Formula  Space group  Theory  Remark  Result  observed
Ho6Mn23  Fm-3m  r2SCAN  4f moments left out  maximum atomic magnetic moment μ_max 3.82 μB; volume magnetization μ_0M 0.79 T; magnitude of the spin polarization at the Fermi level 81 %  saturation moment per atom = 1.91 μB
Co8 Pt1  No. 139  r2SCAN  -  maximum atomic magnetic moment μ_max 2.01 μB; volume magnetization μ_0M 1.76 T; magnitude of the spin polarization at the Fermi level 62 %; energetic preference for ferromagnetism over the lowest-lying alternative ordering 224 meV per magnetic atom  -